SeS (C2) was studied in r²SCAN+rVV10, where its D_calc equals 3.52 g/cm3, its E_hull (compound itself excluded from the hull) equals 28 meV atom⁻¹ and its atomization energy per atom equals 2.86 eV atom⁻¹. In experiments on SeS (phase not stated), the density is 3.29 g/cm³. Within r²SCAN+rVV10, Lu2Te (R-3m) is found to have a D_calc of 9.15 g/cm3, an E_hull (compound itself excluded from the hull) of 177 meV atom⁻¹, an atomization energy per atom of 4.63 eV atom⁻¹ and a total density of states (TDOS) at E_F of 0.74 per eV per atom. Within r²SCAN+U, CsFe2O4 (C2) is found to have a D_calc of 3.79 g/cm3. Within GGA-PBE, lithium metaarsenate (LiAsO3) (R3c) (spin polarisation off) is found to have a D_calc of 4.82 g/cm3 and an atomization energy per atom of 4.18 eV atom⁻¹. When LiAsO3 (C2/c) is measured, the density is 3.66 g/cm³ (single crystal, pycnometry). WBeB (P63/mmc) was studied in GGA-PBEsol, where its D_calc equals 12.32 g/cm3 and its total density of states (TDOS) at E_F equals 0.26 per eV per atom. ScRhS3 (R-3) was studied in r²SCAN, where its D_calc equals 4.11 g/cm3 and its atomization energy per atom equals 5.03 eV atom⁻¹. scandium orthophosphate (ScPO4) (Cmcm) was studied in r²SCAN+D4, where its D_calc equals 3.33 g/cm3. As measured, ScPO4 (tetragonal, I41/amd) has a density of 3.7 g/cm³. Be2PO2F5 (Cm) was studied in GGA-PBE, where its D_calc equals 1.16 g/cm3, its E_hull (compound itself excluded from the hull) equals 41 meV atom⁻¹ and its atomization energy per atom equals 5.12 eV atom⁻¹. Within r²SCAN+U, Li5Fe3Si2O10 (C2) is found to have a D_calc of 4.06 g/cm3 and an E_hull (compound itself excluded from the hull) of 109 meV atom⁻¹. BaMgB2O5 (C2) was studied in r²SCAN, where its D_calc equals 3.70 g/cm3, its E_hull (compound itself excluded from the hull) equals 23 meV atom⁻¹ and its atomization energy per atom equals 6.28 eV atom⁻¹. Within r²SCAN, Ca3SbN (Pm-3m) is found to have a D_calc of 3.73 g/cm3, an E_hull (compound itself excluded from the hull) of -130 meV atom⁻¹ and an atomization energy per atom of 4.02 eV atom⁻¹. Ga3Se2S (P3m1) was studied in r²SCAN, where its D_calc equals 4.49 g/cm3, its E_hull (compound itself excluded from the hull) equals 10 meV atom⁻¹ and its atomization energy per atom equals 3.47 eV atom⁻¹. Within r²SCAN, Rh5Ga2Si (Pbam) is found to have a D_calc of 10.52 g/cm3, an E_hull (compound itself excluded from the hull) of -33 meV atom⁻¹, an atomization energy per atom of 5.37 eV atom⁻¹ and a total density of states (TDOS) at E_F of 0.42 per eV per atom. Mg3Co5Ni4B6 (P2) was studied in r²SCAN, where its D_calc equals 6.25 g/cm3, its E_hull (compound itself excluded from the hull) equals 10 meV atom⁻¹, its atomization energy per atom equals 4.98 eV atom⁻¹ and its total density of states (TDOS) at E_F equals 0.27 per eV per atom. La2ThAl4 (Immm) was studied in r²SCAN, where its D_calc equals 5.42 g/cm3, its E_hull (compound itself excluded from the hull) equals 37 meV atom⁻¹, its atomization energy per atom equals 4.47 eV atom⁻¹ and its total density of states (TDOS) at E_F equals 0.67 per eV per atom. CsAsO2 (C2/c) was studied in r²SCAN+rVV10, where its D_calc equals 4.70 g/cm3, its E_hull (compound itself excluded from the hull) equals 56 meV atom⁻¹ and its atomization energy per atom equals 4.00 eV atom⁻¹. Ba2Pd (Fm-3m) was studied in r²SCAN+rVV10, where its D_calc equals 5.57 g/cm3, its E_hull (compound itself excluded from the hull) equals 11 meV atom⁻¹, its atomization energy per atom equals 3.37 eV atom⁻¹ and its total density of states (TDOS) at E_F equals 0.54 per eV per atom. CsK2Bi (Fm-3m) was studied in GGA-PBE, where its D_calc equals 3.93 g/cm3, its E_hull (compound itself excluded from the hull) equals 3 meV atom⁻¹ and its atomization energy per atom equals 1.62 eV atom⁻¹. Within r²SCAN+rVV10, TlPaOCl4 (C2/m) is found to have a D_calc of 5.34 g/cm3, an E_hull (compound itself excluded from the hull) of -28 meV atom⁻¹ and an atomization energy per atom of 4.73 eV atom⁻¹. Within r²SCAN, KSn2IrS6 (P6_3/mcm) is found to have a D_calc of 3.99 g/cm3 and an atomization energy per atom of 4.02 eV atom⁻¹. Within r²SCAN, Tl4Cu2Fe4O9 (Cm) is found to have a D_calc of 6.78 g/cm3, an E_hull (compound itself excluded from the hull) of 55 meV atom⁻¹ and an atomization energy per atom of 4.34 eV atom⁻¹. Within r²SCAN+rVV10, NaCu2InI6 (Pm) is found to have a D_calc of 5.16 g/cm3, an E_hull (compound itself excluded from the hull) of 35 meV atom⁻¹ and an atomization energy per atom of 2.64 eV atom⁻¹. Within r²SCAN, Zr2Co3Be (R-3m) is found to have a D_calc of 7.48 g/cm3, an atomization energy per atom of 5.11 eV atom⁻¹ and a total density of states (TDOS) at E_F of 0.91 per eV per atom. Gd3Au4Ge4 (Immm) was studied in r²SCAN, where its D_calc equals 11.47 g/cm3, its E_hull (compound itself excluded from the hull) equals 21 meV atom⁻¹, its atomization energy per atom equals 4.46 eV atom⁻¹ and its total density of states (TDOS) at E_F equals 0.23 per eV per atom.